Computed values

Formula; Symmetry; System; Method; Remark; E_f [eV/atom]
SrHOF; No. 186; -; DFT-PBEsol; -; -2.60
Cu9Ni2Au; P4/mmm; -; DFT-r2SCAN; -; 0.01
Tl2Pu3TeO12; C2; -; DFT-r2SCAN; -; -2.11
NiZrWN4; P2/c; -; DFT-r2SCAN; -; -0.69
BiHfSnO6; No. 102; -; DFT-r2SCAN; -; -2.16
Rb4Pa3NpO12; Im-3m; -; DFT-r2SCAN; -; -3.25
CuAlOTe; No. 129; -; DFT-r2SCAN; -; -1.08
Hf2MnNi2; Immm; -; DFT-r2SCAN; -; -0.37
In2SiO5; No. 15; -; PBE0; -; -2.13
CdGa4ON4; No. 160; spin polarisation off; DFT-r2SCAN; -; -0.73
ZrTiSi; No. 139; -; PET-OMat-S (machine-learned potential); -; -0.77
Tl2MnSnS4; No. 121; -; DFT-PBEsol; -; -0.41
AgZn2AlSe4; No. 82; -; DFT-r2SCAN; -; -0.78
RbKCd2P2; P-3m1; -; optB88-vdW; doubtful: it includes the strain energy of another functional's geometry; -0.45
Sc6RuSe2; No. 189; -; SCAN; doubtful: it includes the strain energy of another functional's geometry; -0.94
ordered BaZr0.5Ti0.5Se3; No. 225; -; r2SCAN+rVV10; -; -1.78